First-principles data

Formula & Symmetry & Theory & Result \\
\hline
hexagonal intermetallic Zr$_6$RhGa$_2$ & P-62m, No. 189 & r²SCAN & energy above hull (E$_{hull}$) 12 meV atom⁻¹; cohesive energy 5.57 eV per atom; density of states at the Fermi level 1.12 per eV per atom; band-structure Sommerfeld coefficient γ$_{band}$ 23.76 mJ/(mol K²); mass per unit volume 7.16 g/cm^3 \\
orthorhombic intermetallic VRu$_6$Ga$_5$ & Immm, No. 71 & r²SCAN & energy above hull (E$_{hull}$) 0.0 meV atom⁻¹; cohesive energy 5.14 eV per atom; density of states at the Fermi level 0.64 per eV per atom; band-structure Sommerfeld coefficient γ$_{band}$ 18.2 mJ/(mol K²); mass per unit volume 10.37 g/cm^3 \\
rhombohedral scandium chromium nitride (ScCrN$_2$) & R-3m, No. 166 & r²SCAN & vibrational entropy at 50 K 0.8 J/(mol K); vibrational entropy at 100 K 7.2 J/(mol K); vibrational entropy at 200 K 31.2 J/(mol K); vibrational entropy at 298 K 56.0 J/(mol K); vibrational entropy at 600 K 114.0 J/(mol K); vibrational entropy at 1000 K 162.4 J/(mol K) \\
La3Au2N & C2/c & r²SCAN & energy above hull (E$_{hull}$) 76 meV atom⁻¹; cohesive energy 4.94 eV per atom; density of states at the Fermi level 0.58 per eV per atom; band-structure Sommerfeld coefficient γ$_{band}$ 8.22 mJ/(mol K²); mass per unit volume 8.73 g/cm^3; ΔE$_f$ with SOC -1.042 eV per atom \\
orthorhombic intermetallic Sc$_5$Au$_2$In$_4$ & Pbam, No. 55 & r²SCAN & energy above hull (E$_{hull}$) 0.0 meV atom⁻¹; cohesive energy 4.02 eV per atom; density of states at the Fermi level 0.55 per eV per atom; band-structure Sommerfeld coefficient γ$_{band}$ 14.2 mJ/(mol K²); mass per unit volume 7.63 g/cm^3; ΔE$_f$ with SOC -0.714 eV per atom \\
orthorhombic intermetallic Fe$_3$Pt$_4$Ga & Pmmm, No. 47 & r²SCAN & energy above hull (E$_{hull}$) 31 meV atom⁻¹; cohesive energy 5.35 eV per atom; density of states at the Fermi level 0.46 per eV per atom; band-structure Sommerfeld coefficient γ$_{band}$ 8.72 mJ/(mol K²); mass per unit volume 14.95 g/cm^3; ΔE$_f$ with SOC -0.383 eV per atom \\
hexagonal intermetallic HfRuGa & P-62m, No. 189 & r²SCAN & energy above hull (E$_{hull}$) 63 meV atom⁻¹; cohesive energy 5.80 eV per atom; density of states at the Fermi level 0.68 per eV per atom; band-structure Sommerfeld coefficient γ$_{band}$ 4.77 mJ/(mol K²); mass per unit volume 11.73 g/cm^3; ΔE$_f$ with SOC -0.638 eV per atom \\
triclinic sodium titanium oxide (Na$_4$TiO$_4$) & P-1, No. 2 & r²SCAN & molar heat capacity at constant volume at 50 K 27.0 J/(mol K); molar heat capacity at constant volume at 100 K 87.3 J/(mol K); molar heat capacity at constant volume at 200 K 154.8 J/(mol K); molar heat capacity at constant volume at 298 K 183.6 J/(mol K); molar heat capacity at constant volume at 600 K 211.5 J/(mol K); molar heat capacity at constant volume at 1000 K 219.6 J/(mol K) \\